TaPt (P4/nmm) by r2SCAN -> a-axis lattice constant 3.345 angstrom, unit-cell edge length c 5.970 angstrom, ρ 18.69 g/cc, average nearest-neighbour interatomic distance 2.691 angstrom, minimum first-shell distance around Ta 2.691 angstrom, maximum first-shell bond length around tantalum 3.345 angstrom
GeSbTe3 (R3m) by r²SCAN+rVV10 -> ρ 6.38 g/cc, decomposition energy ΔEd (compound minus competing phases) 44 meV per atom, E_coh 2.94 eV per atom, density of states at the Fermi level 0.52 per eV per atom
C5H7N3O2 (P21/c) by r²SCAN+rVV10 -> first-neighbor distance r(C–H) 1.08 angstrom, first-neighbor distance r(C–O) 1.22 angstrom, nearest-neighbour spacing d(N–N) 1.31 angstrom, first-neighbor distance r(C–N) 1.33 angstrom
LiPrSb (Pnma), (210) surface by r2SCAN -> surface energy γ 0.79 J m-2
TiU2K2S6 (C2/m) by r²SCAN+rVV10 -> μ_0M_s 0.24 T, P(EF) 100 %
AcCl3 (P63/m) by r²SCAN+rVV10 -> average self-force constant of Ac 129 N/m, average self-force constant of Cl 64 N/m
Y3Ge4 (Cmcm) by r2SCAN -> dω_max/dP 4.9 cm-1/GPa, Grueneisen coefficient of the highest-lying vibrational mode 1.76, lowest mode gamma of vibrations at 50 cm-1 or higher 0.8, elastic bulk modulus 80 GPa
BaCa2Bi2O7 (I4/mmm) by r2SCAN -> average Bader volume per Ba atom 26.0 Å^3, average Bader volume per Ca atom 11.5 Å^3, average Bader volume per Bi atom 15.0 Å^3, average Bader volume per O atom 16.1 Å^3
tetragonal Ti5Si4(001) on top of cubic RuAl(100) by r²SCAN+rVV10 -> separation work 6.23 J m-2, minimum atom–atom distance between film and substrate 2.39 angstrom, work function of Ti5Si4 minus that of RuAl -0.84 eV
Bi5LaO9 (Cm) by r²SCAN+rVV10 (remark: has imaginary modes) -> maximum imaginary frequency in the phonon spectrum (given as negative) -68 cm⁻¹, maximum phonon frequency 630 cm⁻¹, zone-center wavenumber νLO of the highest longitudinal mode 629 cm⁻¹
BaSr7Si16 (Pm) by r2SCAN (remark: doubtful) -> average ε∞ 11.53, static refractive index n(0) averaged over directions 3.396
Cd3Mg3S4Se2 (P4mm) by HSE06 -> calculated energy band gap 1.52 eV
Cu3PSe2S2 (Pmn21) by r²SCAN+rVV10 -> volume 18.4 A^3/atom
PtPd6Li (Fm-3m) by r2SCAN -> imaginary part of the interband dielectric function at 0.5 eV 156, imaginary part of the interband dielectric function at 0.75 eV 71, imaginary part of the interband dielectric function at 1 eV 48, imaginary part of the interband dielectric function at 1.25 eV 38, imaginary part of the interband dielectric function at 1.5 eV 22, imaginary part of the interband dielectric function at 2 eV 12
MoLa2O6 (I41/acd), p-type carriers by HSE06 with spin–orbit coupling -> peak τ-scaled power factor σS²/τ at room temperature 27 ×10¹⁰ W/(m K² s), peak τ-scaled power factor σS²/τ at 600 K 37 ×10¹⁰ W/(m K² s), peak τ-scaled power factor σS²/τ at 900 K 37 ×10¹⁰ W/(m K² s)
Bi2Pb2Te4S (P-3m1) by r²SCAN+rVV10 -> valence-band separation Ev1 − Ev2 0.37 eV